Computed values

At the r²SCAN+rVV10 and r²SCAN level, SnAlAgTe4 [I-4] shows a mean energy of the longitudinal polar phonons of 20 meV.